Simulation summary

CdZnSe2 (Pmn21), Al on Zn's site / HSE06 hybrid DFT / (+1/0) CTL above the VBM: 1.83 eV / (+1/0) CTL below the CBM: 0.02 eV
4H-carborundum, Be–Sc complex (Be(Si)–Sc(Si)) / r2SCAN meta-GGA (remark: Be_Si–Sc_Si can rearrange into a lower defect) / (0/−1) CTL above the VBM: 0.11 eV / (−1/−2) CTL above the VBM: 0.77 eV / (−2/−3) CTL above the VBM: 1.73 eV